## Hg7Ge5F18 (No. 150)
r2SCAN+D4 results
unit-cell volume (30 atoms): 506.4 Å³

## Heusler LiAg2Sn
PET-MAD-S 1.6 (machine-learned potential) results
unit-cell volume: 289.4 Å³
number of atoms in the cell: 16
volume per atom: 18.09 Å³